Computed values

Q: What does r2SCAN meta-GGA give for Ti2FeNiRh2Al2 (#115)?
A: The Fermi-level DOS projected onto Ti 3d orbitals (per eV per Ti atom) is 0.46, the Fermi-level DOS projected onto Fe 3d orbitals (per eV per Fe atom) is 0.55, the Fermi-level DOS projected onto Ni 3d orbitals (per eV per Ni atom) is 0.72, the Fermi-level DOS projected onto Rh 4d orbitals (per eV per Rh atom) is 0.39 and the Fermi-level DOS projected onto Al 3p orbitals (per eV per Al atom) is 0.25.

Q: What does r2SCAN meta-GGA give for SrY3Al8 (P3m1)?
A: The theoretical VBM–CBM gap is 0.00 eV.